Simulation summary

r²SCAN predicts that Ag2Cu2O3 in I41/amd has a max. phonon frequency of 652 cm^-1, a highest longitudinal-optic mode frequency at the Brillouin zone centre of 652 cm^-1, a mean vibrational frequency of 280 cm^-1, a Debye temperature from the first moment of the phonon density of states of 538 K, a maximum phonon gap width Δω_max of 0 cm^-1 and a ZPVE of 52.1 meV atom⁻¹.
r²SCAN predicts that CuCaP in P63/mmc, no. 194 (remark: may be too low, without LO-TO splitting) has a max. phonon frequency of 344 cm^-1.
r²SCAN gives B82-AlZr2 in P63/mmc, no. 194 a max. phonon frequency of 304 cm^-1, a mean vibrational frequency of 182 cm^-1, a Debye temperature from the first moment of the phonon density of states of 349 K, a maximum phonon gap width Δω_max of 54 cm^-1, a ZPVE of 33.9 meV atom⁻¹ and a constant-volume specific heat capacity at 298 K of 0.332 kJ/(kg K).
r2SCAN+U+rVV10 predicts that Rb2CoCl4 in Pnma has a max. phonon frequency of 345 cm^-1 and a highest longitudinal-optic mode frequency at the Brillouin zone centre of 345 cm^-1.
r²SCAN predicts that layered antiperovskite Li7O2Br3 has a max. phonon frequency of 615 cm^-1, a highest longitudinal-optic mode frequency at the Brillouin zone centre of 615 cm^-1, a mean vibrational frequency of 275 cm^-1, a Debye temperature from the first moment of the phonon density of states of 528 K, a maximum phonon gap width Δω_max of 10 cm^-1 and a ZPVE of 51.2 meV atom⁻¹.
r²SCAN predicts that Sr2ZnPtO6 in R-3 (remark: may be too low, without LO-TO splitting) has a max. phonon frequency of 711 cm^-1.
r²SCAN predicts that AlNaP2S6 in Fdd2, no. 43 has a max. phonon frequency of 621 cm^-1, a mean vibrational frequency of 274 cm^-1, a Debye temperature from the first moment of the phonon density of states of 525 K, a maximum phonon gap width Δω_max of 84 cm^-1, a ZPVE of 50.9 meV atom⁻¹ and a constant-volume specific heat capacity at 298 K of 0.690 kJ/(kg K).
r²SCAN predicts that ordered Mg0.75Zn0.25O in Cmmm, no. 65 has a max. phonon frequency of 686 cm^-1, a highest longitudinal-optic mode frequency at the Brillouin zone centre of 686 cm^-1, a mean vibrational frequency of 368 cm^-1, a Debye temperature from the first moment of the phonon density of states of 706 K, a maximum phonon gap width Δω_max of 0 cm^-1 and a ZPVE of 68.4 meV atom⁻¹.